Calculated properties

Compound	Symmetry	System	Method	Remark	Result
Al2CS	P-4m2, #115	at 600 K	r²SCAN	-	frequency below which heat is carried (50%) 146 cm-1; frequency below which heat is carried (90%) 271 cm-1
FeO4	I-42m, #121	on the lattice of RuO4	evGW0@r²SCAN	-	calculated band gap 4.91 eV
glassy 45B2O3·32Al2O3·23P2O5	-	-	r²SCAN+rVV10	a learned potential made the glass	longitudinal speed of sound 5.16 km/s; transverse speed of sound 3.05 km/s
orthorhombic strontium metaplumbate	-	(1 0 0)-oriented surface, terminated by 2 O, with SrO beneath, from the bulk band edges	r²SCAN	-	surface ionization energy 6.66 eV
Mn2Ag	I4/mmm	-	r²SCAN	-	density 7.68 g/cm³; energy above competing phases -30 meV/atom; cohesive energy 3.14 eV/atom; states at Fermi level 0.24 per eV per atom
Sc2Co2MnCuGe4	C222	-	GGA-PBEsol	-	formation energy -0.48 eV per atom
Cs3Ag3Bi2	R-3m, #166	-	r²SCAN+rVV10	-	calculated least direct gap with spin-orbit coupling 1.46 eV
PbUO4	Pbcm	U on Pb's site, in the growth that favours it most	r²SCAN with HSE06 band edges	further charges may be stable	formation energy with Fermi level in mid gap 1.01 eV
Cd3Mg2S3Te2	I-4m2, #119	-	PET-OMAD-S (machine-learned potential)	-	lowest optical phonon at the zone centre (negative if imaginary) 32.10 cm⁻¹
LiTb2Ni6Al7Si2	Cmmm, #65	-	r²SCAN	-	shear modulus 80 GPa; Young's modulus 198 GPa
LaAl0.25Sc0.75O3/K0.5Ag0.5TaO3 on LaAl0.25Sc0.75O3(001)	-	-	a dielectric-dependent hybrid + SOC	this method failed a lab check: barrier for electrons	electron barrier from the first layer into the second -2.452 eV
YGa3	P63/mmc, #194	partner: Al(001)	r²SCAN+rVV10	-	work of adhesion to Al(001) by r2SCAN+rVV10 1.74 J/m²
LaAg3Sb2	P-6m2, #187	-	r²SCAN+rVV10	-	volume 23.8 Å³ per atom
Cs3KCd2Sn2	Pm, #6	-	r²SCAN	-	mean Bader charge (Cs) 0.66 e; mean Bader charge (K) 0.75 e; mean Bader charge (Cd) -0.29 e; mean Bader charge (Sn) -1.08 e
CaMg2Se3	Immm	-	vdW-DF	-	mean electron effective mass 0.17 electron masses
Sc2Se3 (001) covered by K2SO4 (001)	-	-	r²SCAN+rVV10 with HSE06 band edges	-	valence offset (film less substrate) -2.52 eV; conduction offset (film less substrate) 3.81 eV
K2Mo2O3(O2)4·4H2O	P-1	-	r²SCAN	-	energy above hull 109 meV/atom; cohesive energy 4.03 eV/atom; density 2.71 g/cm³
C5H9FN2O3	P212121, #19	-	r²SCAN+rVV10	-	distance to the next valence band 0.00 eV
KCuF6	R-3m	-	r²SCAN	-	energy above hull 45 meV/atom; cohesive energy 2.88 eV/atom; density 3.19 g/cm³
La3PdO	Pnma, #62	-	r²SCAN	-	electrons per atom (filled shells, La 5d) 2.0; band centre from the Fermi level (filled shells, La 5d) -1.78 eV; electrons per atom (filled shells, La 4f) 0.2; band centre from the Fermi level (filled shells, La 4f) -2.28 eV; electrons per atom (filled shells, Pd 4d) 9.1; band centre from the Fermi level (filled shells, Pd 4d) -3.50 eV
Lu2TaNbSe8	C2, #5	-	rev-vdW-DF2	-	volume 24.1 Å³ per atom
LaYNi2Te5	P2/m, #10	-	r²SCAN+rVV10	-	largest atomic moment 0.69 μB; magnetisation 0.01 T; size of the spin polarisation at Fermi level 5 %
ThPd6Hg	P4/mmm	-	r²SCAN	-	nearest neighbours (Pd–Hg) 2.87 Å; nearest neighbours (Pd–Pd) 2.87 Å; nearest neighbours (Th–Pd) 2.92 Å
NiRu2Pt	Pmm2, #25	-	r²SCAN	-	formation energy 0.02 eV per atom